DFT results

Fe₄Os (space group I4/mmm, tetragonal) / r²SCAN / unit cell volume: 122.4 Å³ / number of atoms in the cell: 10
Al₃CoPd₂ (space group P3̄m1, trigonal) / LAK / unit cell volume (6 atoms): 82.56 Å³
GeSe₃Sn₂ (space group P3̄m1, trigonal) / PBE / unit cell volume: 156.1 Å³ / number of atoms in the cell: 6
ZrNbC2 (space group P4/mmm) / PET-OMat-S (machine-learned potential) / unit cell volume: 48.65 Å³ / number of atoms in the cell: 4